DFT results

According to r²SCAN+D3, tetragonal AGS (remark: of the electrons alone, at long wavelengths) has an index of refraction (n) of 2.50 and a birefringence Δn of 0.0669. As measured, AgGaS2 (I-42d) has a refractive index of 2.4 (chalcopyrite, mid-infrared) and a size of the birefringence of 0.053 (single crystal, negative uniaxial).
At the r2SCAN level, orthorhombic barium sulphate [Pnma] (lattice parameters and atomic positions from r2SCAN+rVV10) (remark: of the electrons alone, at long wavelengths) shows an index of refraction (n) of 1.66 and a birefringence Δn of 0.0156. Experiment gives BaSO4 (Pnma) a refractive index of 1.648 (baryte, at 589.3 nm, birefringent) and a size of the birefringence of 0.012 (barytes, at 589 nm, gamma minus alpha).
At the HSE06, on the structure from r²SCAN+U, of the electrons alone, at long wavelengths level, monoclinic chromium orthoniobate [P2/c] shows an index of refraction (n) of 2.327 and a birefringence Δn of 0.112.
According to HSE06, indium(III) arsenide (lattice parameters and atomic positions from r2SCAN+rVV10) (remark: on the structure from r²SCAN+rVV10, of the electrons alone, at long wavelengths) has an index of refraction (n) of 3.46 and a birefringence Δn of 0.000. Experimentally, it has a refractive index of 3.52 (zincblende, 298 K).